| Crystal | Symmetry | Case | Theory | Remark | Result |
|---|---|---|---|---|---|
| Tl4CrBr7 | C2/m | - | DFT-HSE06 | - | computed least direct gap 0.45 eV |
| Na₂Mg₂Al(PO₄)₃ | C2 | - | DFT-HSE06 | - | computed least direct gap 6.81 eV |
| La₃GdCu₂O₈ | P4mm | - | DFT-HSE06 | - | computed least direct gap 2.61 eV |
| Pa(SO₄)₂F | P3̄m1 | - | DFT-HSE06 | - | computed least direct gap 3.62 eV; computed band gap with spin-orbit coupling 3.47 eV; computed least direct gap with spin-orbit coupling 3.47 eV |
| Rb₅Ti₄O₆F₉ | C2/m | - | DFT-HSE06 | - | computed least direct gap 4.28 eV; computed band gap with spin-orbit coupling 4.28 eV; density 4.15 g/cm³; energy above competing phases 34 meV/atom |
| Sr₂La₂Cr₃SbO₁₂ | C2/m | - | DFT-HSE06 | - | computed least direct gap 3.90 eV |
| NaSm₃SiS₇ | P6₃ | - | DFT-r2SCAN | 4f levels left out | computed least direct gap 2.52 eV |
| PdIBr | P2₁/c | - | DFT-HSE06 | - | computed least direct gap 1.61 eV; computed band gap with spin-orbit coupling 1.56 eV; computed least direct gap with spin-orbit coupling 1.56 eV |
| AcGaO₃ | Pm3̄m | - | DFT-HSE06 | - | computed least direct gap 5.04 eV |
| ZnWO₃F₂ | Pmma | no spin | r2SCANh | - | computed least direct gap 1.44 eV; density 5.57 g/cm³ |
| CsBaRhO₃ | C2/m | - | DFT-HSE06 | - | computed least direct gap 2.02 eV |
| BaTa₂O₃(AsO₄)₂ | R3̄m | - | DFT-HSE06 | - | computed least direct gap 4.42 eV; computed band gap with spin-orbit coupling 4.35 eV; computed least direct gap with spin-orbit coupling 4.35 eV |
| PF3 | Pnma | - | HSEsol | - | computed least direct gap 7.36 eV; density 1.52 g/cm³; energy above competing phases 36 meV/atom |
| C₂H₇MnO₈P | P2₁/c | - | r2SCAN+U+rVV10 | - | computed least direct gap 4.28 eV |
| AuTiF₆ | C2/m | - | DFT-HSE06 | - | computed least direct gap 3.12 eV; computed band gap with spin-orbit coupling 2.94 eV |
| Li₂PbTiO₄ | Pmn2₁ | - | DFT-HSE06 | - | computed least direct gap 4.64 eV; computed band gap with spin-orbit coupling 4.14 eV; computed least direct gap with spin-orbit coupling 4.23 eV |
| AlTe | P6₃/mmc | - | DFT-HSE06 | - | computed least direct gap 2.46 eV; computed band gap with spin-orbit coupling 1.38 eV; computed least direct gap with spin-orbit coupling 2.38 eV |
| ZnNi₂O₃ | P3̄m1 | - | DFT-HSE06 | - | computed least direct gap 3.75 eV |
| LiHgRhF₆ | P3̄1c | - | DFT-HSE06 | - | computed least direct gap 3.59 eV; computed band gap with spin-orbit coupling 3.50 eV; computed least direct gap with spin-orbit coupling 3.50 eV |
| CsYS₂ | R3̄m | - | DFT-HSE06 | - | computed least direct gap 3.69 eV |
| ordered MgSe₀.₅S₀.₅ | I4̄2d | - | DFT-HSE06 | - | computed least direct gap 3.96 eV; computed band gap with spin-orbit coupling 3.89 eV |
| TlCeCuS3 | Cmcm | - | DFT-HSE06 | - | computed least direct gap 1.64 eV; computed band gap with spin-orbit coupling 1.39 eV; computed least direct gap with spin-orbit coupling 1.53 eV |
| Cs₂PdI₂Cl₂ | Pmm2 | - | DFT-HSE06 | - | computed least direct gap 2.44 eV; computed band gap with spin-orbit coupling 2.05 eV; computed least direct gap with spin-orbit coupling 2.30 eV |
| Mg₃Ta₂O₈ | Cmce | - | DFT-HSE06 | - | computed least direct gap 6.30 eV; computed band gap with spin-orbit coupling 6.30 eV; computed least direct gap with spin-orbit coupling 6.30 eV |